First-principles data

Compound & Symmetry & Case & Theory & Result \\
\hline
CsYHgSe3 & Cmcm & - & DFT-PBEsol & lowest Γ-point phonon frequency excluding acoustic modes (imaginary reported as negative) 32.71 cm⁻¹; direction-averaged lattice contribution to the thermal conductivity at 300 K 0.802 W/mK; mean phonon thermal conductivity κ$_{ph}$ at 300 K, excluding phonon-isotope scattering 0.805 W/mK \\
tetragonal In$_{2}$AgPSe$_{2}$ & No. 119 & at 300 K & r2SCAN+rVV10 & phonon thermal conductivity along the a axis 1.6 W/mK; lattice thermal conductivity along the b axis 1.6 W/mK; c-axis phonon thermal conductivity k$_{ph}$ 0.56 W/mK \\